First-principles data

Crystal	Symmetry	Case	Method	Remark	Result
Li7TaO6	R3	Mg on Li's site, site 3a at 0 0 0	HSE06	further charges may be stable	ε(+1/0) − Ev 5.37 eV; Ec − ε(+1/0) 0.73 eV
theta-Al2O3	C2/m	Si on Al's site	HSE06	-	ε(+1/−1) − Ev 6.18 eV; Ec − ε(+1/−1) 0.38 eV
As1 O1 Y1 Zn1	P4/nmm	magnesium on the yttrium site (Mg_Y)	HSE06	-	ε(0/−1) − Ev 0.00 eV; Ec − ε(0/−1) 1.79 eV
Li3 Sb2 Sm1	P-3m1	tellurium on the antimony site (Te_Sb)	r2SCAN with HSE06 band edges	4f levels left out	ε(+1/0) − Ev 0.07 eV; Ec − ε(+1/0) 0.00 eV